1. Cr3SBr7 [P3m1]: r2SCAN+U+rVV10 Curie temperature 70 K, mean field temperature 223 K, Curie Weiss temperature 223 K, magnon bandwidth 62 meV, spin wave stiffness 36 meV Å², exchange stiffness 0.47 pJ/m